Task: estimate the r2SCAN+rVV10 result for ZrVS3Se (Pm) (remark: another spin order may be lower).
Answer: net magnetic moment 1.03 μB/formula unit

Task: estimate the DFT-r2SCAN result for BaAg4O3 (Pbcm).
Answer: magnetic moment 0.00 μB/formula unit

Task: estimate the DFT (LDA) result for L12 CrPt3 (Pm-3m).
Answer: magnetic moment 2.59 μB per formula unit

Task: estimate the r2SCAN+rVV10 result for Hg4ZnTeS4 (I-4m2).
Answer: net moment 0.00 μB/formula unit

Q: What does r2SCAN+rVV10 give for Ca4Bi2O (I4/mmm)?
A: The magnetic moment per formula unit is 0.00 μB.

Task: estimate the DFT-r2SCAN result for Sc2Cu2In (P4/mbm).
Answer: net magnetic moment 0.00 μB/formula unit

Q: What does DFT-r2SCAN give for Ti5VNi4 (P4/m)?
A: The net magnetic moment is 0.74 μB per formula unit.

Task: estimate the PBE+U result for KMn2F5 (Imma).
Answer: magnetic moment 0.00 μB per formula unit

Task: estimate the r2SCANh result for LaAlO3 (P-1).
Answer: magnetic moment 0.00 μB per formula unit

Q: What does DFT-PBE give for LaIrB (P4/nmm)?
A: The total magnetic moment is 0.00 μB per formula unit.

Q: What does N12 give for TiNiCo6 (I4/mmm) (remark: another spin order may be lower)?
A: The net moment is 7.31 μB/formula unit.

Q: What does r2SCAN+U give for PbFeO(BO3) (Pnma)?
A: The total spin moment per formula unit is 0.00 μB.

Q: What does DFT-r2SCAN give for Mg3NiGe2O8 (P-3m1)?
A: The net moment is 0.00 μB/formula unit.

Task: estimate the DFT-PBEsol result for RbCdScTe3 (Cmcm).
Answer: net moment per formula unit 0.00 μB

Task: estimate the DFT-r2SCAN result for CsZnSb(SO4)3 (P63).
Answer: magnetic moment 0.00 μB/formula unit

Task: estimate the SCAN result for rhombohedral Bi2Se3 (R-3m).
Answer: total spin moment 0.00 μB per formula unit

Task: estimate the DFT-r2SCAN result for BiRu2O6 (P-31m).
Answer: total spin moment per formula unit 0.00 μB

Q: What does DFT-r2SCAN give for Fe4RhPd3 (P4/mmm) (remark: another spin order may be lower)?
A: The net moment is 14.88 μB/formula unit.

Task: estimate the DFT-PBE result for Cr4MoGe3 (I4/mcm).
Answer: net moment 0.00 μB per formula unit

Q: What does SCAN+rVV10 give for Ti3Al2 (R-3m)?
A: The net magnetic moment is 1.56 μB per formula unit.

Q: What does DFT-r2SCAN give for CsSrAu4 (P6/mmm)?
A: The net moment per formula unit is 0.00 μB.

Q: What does DFT-r2SCAN give for FeNi9Al2 (P-3m1)?
A: The net moment is 7.2 μB per formula unit.

Q: What does DFT-PBEsol give for PbBi2S4 (R-3m)?
A: The magnetic moment per formula unit is 0.00 μB.

Q: What does DFT-r2SCAN give for FePtSi (P63/mmc) (remark: another spin order may be lower)?
A: The total magnetic moment is 2.81 μB per formula unit.